DFT results

When CaIrF6 in C2/m is calculated with r²SCAN+rVV10 shifted to the HSE06 gap, the principal refractive index at 589 nm (14° from b) is 1.64, the RI at 589 nm (11° from the c axis) is 1.68 and the index of refraction at 589 nm along a principal axis tilted 22° from a is 1.72.
When monoclinic PdBa2PH in #11 is calculated with r²SCAN+rVV10 shifted to the HSE06 gap, the nb(589 nm) is 3.54, the refractive index at 589 nm nearly normal to the ab plane is 3.29 and the index of refraction at 589 nm along a principal axis tilted 5° from a is 3.63.
We ran r²SCAN+rVV10 shifted to the HSE06 gap on triclinic C7H13NO2 in #2 and found that its index of refraction at 589 nm along a principal axis tilted 54° from a is 1.58, its RI at 589 nm (44° from the c axis) is 1.63 and its RI at 589 nm (47° from the c axis) is 1.67.
When Cr(SO4)F in C2/c is calculated with r²SCAN+U shifted to the HSE06 gap, the index of refraction at 589 nm along a principal axis tilted 59° from a is 1.72, the nb(589 nm) is 1.76 and the RI at 589 nm (30° from the c axis) is 1.78.
When triclinic TiBiAsO5 in #2 is calculated with r²SCAN+rVV10 shifted to the HSE06 gap, the RI at 589 nm (20° from the c axis) is 2.21, the principal refractive index at 589 nm (35° from b) is 2.31 and the index of refraction at 589 nm along a principal axis tilted 49° from a is 2.38.
We ran r²SCAN shifted to the HSE06 gap on Na4CeDy3S8 in R-3m and found that its no(589 nm) is 2.15 and its nc(589 nm) is 2.04.
We ran r²SCAN+rVV10 shifted to the HSE06 gap on monoclinic C18H17N3O in #4 and found that its refractive index nearly perpendicular to (100) at a wavelength of 589 nm is 1.70, its nb(589 nm) is 1.87 and its RI at 589 nm (6° from the c axis) is 2.03.
We ran r²SCAN+rVV10 shifted to the HSE06 gap on monoclinic Sc2Gd2BI5 in #12 and found that its nb(589 nm) is 1.77, its refractive index nearly perpendicular to (100) at a wavelength of 589 nm is 2.72 and its RI at 589 nm (6° from the c axis) is 2.68.
When tetragonal In2BeS4 in #121 is calculated with r²SCAN shifted to the HSE06 gap, the no(589 nm) is 2.45 and the nc(589 nm) is 2.48.
When orthorhombic AgLaCaTe2Se in #63 is calculated with r²SCAN+rVV10 shifted to the HSE06 gap, the na(589 nm) is 3.43, the nb(589 nm) is 3.57 and the nc(589 nm) is 3.23.
We ran r²SCAN+U shifted to the HSE06 gap on CeMn(PO4)2 in P-3m1 and found that its no(589 nm) is 2.07 and its nc(589 nm) is 1.67.
We ran r²SCAN+rVV10 shifted to the HSE06 gap on C10H14B2CdCl4N2O4 in P-1 and found that its index of refraction at 589 nm along a principal axis tilted 18° from a is 1.62, its RI at 589 nm (26° from the c axis) is 1.86 and its principal refractive index at 589 nm (32° from b) is 1.89.
We ran r²SCAN shifted to the HSE06 gap on tetragonal CuEu2O4 in #139 and found that its no(589 nm) is 2.60 and its nc(589 nm) is 2.14.
We ran r²SCAN+rVV10 shifted to the HSE06 gap on monoclinic Sn2Na2S3 in #8 and found that its RI at 589 nm (28° from the c axis) is 2.90, its nb(589 nm) is 2.94 and its index of refraction at 589 nm along a principal axis tilted 41° from a is 3.27.
When AcCoN3 in C2/m is calculated with r²SCAN shifted to the HSE06 gap, the index of refraction at 589 nm along a principal axis tilted 16° from a is 2.30, the nb(589 nm) is 2.76 and the RI at 589 nm (27° from the c axis) is 4.56.
When C9H8ClNO3 in P-1 is calculated with r²SCAN+rVV10 shifted to the HSE06 gap, the principal refractive index at 589 nm (45° from b) is 1.55, the index of refraction at 589 nm along a principal axis tilted 35° from a is 1.83 and the RI at 589 nm (41° from the c axis) is 2.02.
When monoclinic NpLa2Tl3Se6 in #12 is calculated with r²SCAN+rVV10 shifted to the HSE06 gap, the refractive index at 589 nm normal to the ab plane is 2.98 and the nb(589 nm) is 3.45.
We ran r²SCAN+rVV10 shifted to the HSE06 gap on orthorhombic KH2Br in #59 and found that its na(589 nm) is 1.55, its nb(589 nm) is 1.59 and its nc(589 nm) is 1.55.
We ran r²SCAN shifted to the HSE06 gap on NaZnPO4 in I-4 and found that its no(589 nm) is 1.55 and its nc(589 nm) is 1.54.
We ran r²SCAN shifted to the HSE06 gap on trigonal Mo2ZnBaO8 in #164 and found that its no(589 nm) is 1.93 and its nc(589 nm) is 1.91.
When orthorhombic GaLi3SiO5 in #33 is calculated with r²SCAN shifted to the HSE06 gap, the na(589 nm) is 1.65, the nb(589 nm) is 1.64 and the nc(589 nm) is 1.65.
We ran r²SCAN shifted to the HSE06 gap on Sr2Mg(BO3)2 in C2/m and found that its RI at 589 nm (12° from the c axis) is 1.68, its nb(589 nm) is 1.74 and its index of refraction at 589 nm along a principal axis tilted 17° from a is 1.76.
When post-aragonite SrCO3 in Pmmn is calculated with r²SCAN shifted to the HSE06 gap, the na(589 nm) is 1.61, the nb(589 nm) is 1.80 and the nc(589 nm) is 1.77. As measured, SrCO3 (Pnma) has a refractive index of 1.61 (at 589 nm).
When tetragonal Zn2Sr3O4Cl2 in #139 is calculated with r²SCAN shifted to the HSE06 gap, the no(589 nm) is 1.95 and the nc(589 nm) is 1.92.